Simulation summary

triclinic CuAgCdSnSe2Te2 (P1, no. 1) was studied in r²SCAN, where its cell volume (8 atoms) equals 232.0 Å³ and its volume per atom equals 29.00 Å³. Within r²SCAN, monoclinic Ag7In4Ga (C2/m, no. 12) is found to have a cell volume of 471.4 Å³, a number of formula units Z of 2 and a volume per atom of 19.64 Å³. tetragonal SrZnAl3 (I4mm, no. 107) was studied in r²SCAN, where its cell volume (10 atoms) equals 210.2 Å³. hexagonal WS3 (P6/mmm, no. 191) was studied in GGA-PBE, where its cell volume equals 334.5 Å³ and its number of formula units Z equals 3. orthorhombic LaCu2Pt3 (Cmmm, no. 65) was studied in r²SCAN, where its cell volume (12 atoms) equals 208.3 Å³ and its volume per atom equals 17.36 Å³. Within AM05, triclinic TlTiAsSe5 (P-1, no. 2) is found to have a cell volume of 468.3 Å³, a number of formula units Z of 2 and a volume per atom of 29.27 Å³. hexagonal Ti2Ge (P-62m, no. 189) was studied in r²SCAN, where its cell volume equals 146.5 Å³, its number of atoms in the cell equals 9 and its volume per atom equals 16.28 Å³. orthorhombic YHfNO2 (I2_12_12_1, no. 24) was studied in GGA-PBEsol, where its cell volume equals 257.9 Å³ and its number of formula units Z equals 4. rhombohedral In7AlAs8 (R3m, no. 160) was studied in GGA-PBEsol, where its cell volume (hexagonal axes) equals 1319 Å³, its number of formula units Z equals 3 and its volume per atom equals 27.49 Å³. zinc blende MgS was studied in r²SCANh, where its cell volume (8 atoms) equals 181.2 Å³. Within r²SCAN+rVV10, orthorhombic SrYAuSe3 (Cmcm, no. 63) is found to have a cell volume of 600.2 Å³, a number of formula units Z of 4 and a volume per atom of 25.01 Å³. Within r²SCAN+rVV10, trigonal CsPuAu2Sb2 (P-3m1, no. 164) is found to have a cell volume of 183.4 Å³ and a number of atoms in the cell of 6.